In the lab, NaOH (Cmcm) shows a density of 2.03 g/cm³ and a cohesive energy of 999.75 kJ/mol (enthalpy of atomisation at 298.15 K). At the r2SCAN level, caustic soda [P213, cubic] shows a ρ_calc of 2.20 g/cm³, a ΔE vs. competing phases of 38 meV atom⁻¹ and a crystal binding energy relative to isolated atoms of 3.49 eV per atom.
According to r²SCAN+U, Cs6FeMo2O10 [P-1, triclinic] has a V/N of 26.2 A^3/atom.
At the PET-OMat-S (machine-learned potential) level, MgZnSSe [Pmm2, orthorhombic] (+2% uniaxial deformation along [001]) shows a strain energy per atom of 1.276 meV atom⁻¹ and a σ_uniaxial (tensile > 0) of 0.881 GPa.
At the HSE06 level, KTlCuCl3 [Cmcm] shows a theoretical min. direct gap of 3.16 eV.